Computed values

- cadmium orthogermanate [No. 139], at the lattice parameters of Pb2GeO4: PBEsol density of electronic states g(E) within roughly 0.2 eV on either side of the Fermi level 0.094 states/eV per atom
- SnGe2C2 [Imm2]: PBEsol density of electronic states g(E) within roughly 0.2 eV on either side of the Fermi level 0.295 states/eV per atom
- SrNiAuZn [No. 160]: SCAN density of electronic states g(E) within roughly 0.2 eV on either side of the Fermi level 0.433 states/eV per atom, mean Fermi velocity ⟨v_F⟩ 5.560 10⁵ m/s
- L12 VPd3, +2.4% biaxial strain parallel to (111), zero out-of-plane strain: r2SCAN (remark: not the ground state) density of electronic states g(E) within roughly 0.2 eV on either side of the Fermi level 0.878 states/eV per atom, mean Fermi velocity ⟨v_F⟩ 3.046 10⁵ m/s, spin polarization P close to the Fermi level 49.82 %, largest on-site spin moment 1.956 μ_B, strain energy 19.53 meV/atom, direction-averaged in-plane stress σ_ip (positive for tension) 8.180 GPa
- CaVIrGe2 [No. 119]: HSE06 density of electronic states g(E) within roughly 0.2 eV on either side of the Fermi level 0.316 states/eV per atom, spin polarization P close to the Fermi level 6.82 %, largest on-site spin moment 1.797 μ_B
- Os2B3 [No. 194]: HSE06 density of electronic states g(E) within roughly 0.2 eV on either side of the Fermi level 0.118 states/eV per atom
- YNiZnSi2 [I-4m2]: LDA density of electronic states g(E) within roughly 0.2 eV on either side of the Fermi level 0.234 states/eV per atom
- Ta2N [P-31m], +1.5% biaxial strain in the (0001) plane, other dimensions held: r2SCAN density of electronic states g(E) within roughly 0.2 eV on either side of the Fermi level 0.335 states/eV per atom, strain energy 12.17 meV/atom, direction-averaged in-plane stress σ_ip (positive for tension) 9.577 GPa
- ZrPd7As2 [No. 139], (1 0 0) face, film thickness 6.1 Å: vdW-DF2 density of electronic states g(E) within roughly 0.2 eV on either side of the Fermi level 0.615 states/eV per atom
- Sc2HfCu [No. 123], uniaxial strain ∥ [001]: -0.5%: HSE06 density of electronic states g(E) within roughly 0.2 eV on either side of the Fermi level 0.892 states/eV per atom, mean Fermi velocity ⟨v_F⟩ 2.990 10⁵ m/s, strain energy 0.117 meV/atom, stress along the uniaxial loading direction (positive for tension) -0.525 GPa
- CuAl8 [No. 139]: PBEsol density of electronic states g(E) within roughly 0.2 eV on either side of the Fermi level 0.330 states/eV per atom
- BaPtBiO6 [P312]: MS2 density of electronic states g(E) within roughly 0.2 eV on either side of the Fermi level 0.879 states/eV per atom
- SrPdAl [No. 189]: MS0 density of electronic states g(E) within roughly 0.2 eV on either side of the Fermi level 0.540 states/eV per atom
- ordered Ti0.5Zr0.5Ni [No. 38], at the lattice parameters of ScZrNi2: PBEsol density of electronic states g(E) within roughly 0.2 eV on either side of the Fermi level 0.977 states/eV per atom, mean Fermi velocity ⟨v_F⟩ 2.454 10⁵ m/s, direction-averaged Drude plasma frequency 3.610 eV, ⟨ρλ⟩ (orientational average) 10.93 10⁻¹⁶ Ω m²
- PtAgCuAl [No. 131]: optPBE-vdW density of electronic states g(E) within roughly 0.2 eV on either side of the Fermi level 0.411 states/eV per atom
- ThPt2 [I4/mmm], (100) surface, 4.1 Å film: r2SCAN (remark: doubtful) density of electronic states g(E) within roughly 0.2 eV on either side of the Fermi level 0.262 states/eV per atom
- SrGaSi [No. 187]: r²SCAN+D3(BJ) density of electronic states g(E) within roughly 0.2 eV on either side of the Fermi level 0.329 states/eV per atom, mean Fermi velocity ⟨v_F⟩ 6.581 10⁵ m/s
- Mg2LaSi2 [No. 123]: r2SCAN density of electronic states g(E) within roughly 0.2 eV on either side of the Fermi level 0.333 states/eV per atom, direction-averaged Drude plasma frequency 3.846 eV, bare in-plane plasma frequency ω_p,ab 4.231 eV, ⟨ρλ⟩ (orientational average) 22.64 10⁻¹⁶ Ω m², (ρλ)_ab 19.03 10⁻¹⁶ Ω m²
- YGa [No. 63], uniaxial strain ∥ [100]: +1%: HSE12s density of electronic states g(E) within roughly 0.2 eV on either side of the Fermi level 0.677 states/eV per atom, mean Fermi velocity ⟨v_F⟩ 3.293 10⁵ m/s, strain energy 0.669 meV/atom, stress along the uniaxial loading direction (positive for tension) 0.890 GPa
- LaCuO3 [No. 221]: r²SCAN+SOC density of electronic states g(E) within roughly 0.2 eV on either side of the Fermi level 0.219 states/eV per atom
- Ta2Pd [No. 129]: vdW-DF3-opt2 density of electronic states g(E) within roughly 0.2 eV on either side of the Fermi level 0.808 states/eV per atom
- YNi4Sn [No. 65]: WC density of electronic states g(E) within roughly 0.2 eV on either side of the Fermi level 0.763 states/eV per atom
- ZrNiAuAl [No. 164], (10-10) face, film thickness 11.0 Å: HISS+SOC density of electronic states g(E) within roughly 0.2 eV on either side of the Fermi level 0.405 states/eV per atom
- Ti5In [P-62m], (10-10) surface, 8.7 Å film: HSE06 density of electronic states g(E) within roughly 0.2 eV on either side of the Fermi level 0.851 states/eV per atom
- PdPt [No. 12]: PBEsol density of electronic states g(E) within roughly 0.2 eV on either side of the Fermi level 1.903 states/eV per atom, mean Fermi velocity ⟨v_F⟩ 2.979 10⁵ m/s
- Ta3W3Mo2 [No. 35]: N12 density of electronic states g(E) within roughly 0.2 eV on either side of the Fermi level 0.628 states/eV per atom
- Pd5AuC2 [No. 5], at the lattice parameters of NiPd5C2: PBEsol density of electronic states g(E) within roughly 0.2 eV on either side of the Fermi level 0.315 states/eV per atom
- V2Cu2C [No. 166]: PBEsol density of electronic states g(E) within roughly 0.2 eV on either side of the Fermi level 0.804 states/eV per atom, shear modulus (VRH average) 51.37 GPa, E_VRH 140.6 GPa, elastic stiffness coefficient c11 257.8 GPa, elastic stiffness coefficient c12 130.2 GPa, elastic stiffness coefficient c13 144.0 GPa
- Pd5Se [No. 12], (0 1 0) face, film thickness 8.7 Å: vdW-DF2 density of electronic states g(E) within roughly 0.2 eV on either side of the Fermi level 0.929 states/eV per atom
- Ca2In3Cu2 [No. 12], at the lattice parameters of Ca2Mg3Cu2: PBEsol density of electronic states g(E) within roughly 0.2 eV on either side of the Fermi level 0.499 states/eV per atom
- Pd5CdSb [No. 123], at the lattice parameters of Pd5InSb: BEEF-vdW density of electronic states g(E) within roughly 0.2 eV on either side of the Fermi level 0.341 states/eV per atom
- Pd2CuIn [P4/mmm]: rMS-RPBEl density of electronic states g(E) within roughly 0.2 eV on either side of the Fermi level 0.211 states/eV per atom, mean Fermi velocity ⟨v_F⟩ 6.283 10⁵ m/s